| Compound | Space group | Method | r2SCAN valence-band split-off energy [eV] | VB-edge spin splitting Δ<sub>v</sub> from r2SCAN [meV] | r2SCAN-calculated Rashba SOC parameter α of the VB edge [eV Å] | CBM spin splitting (r2SCAN) [meV] | Rashba parameter at the conduction band minimum (r2SCAN) [eV Å] |
|---|---|---|---|---|---|---|---|
| hexagonal ZnTe | P6<sub>3</sub>mc, no. 186 | r2SCAN with spin-orbit coupling | 0.885 | 0.000 | 0.00 | 6 | 0.39 |
| K3RhH6F12 | R-3 | r2SCAN with spin-orbit coupling | 0.237 | 0.000 | 0.00 | 0.000 | 0.00 |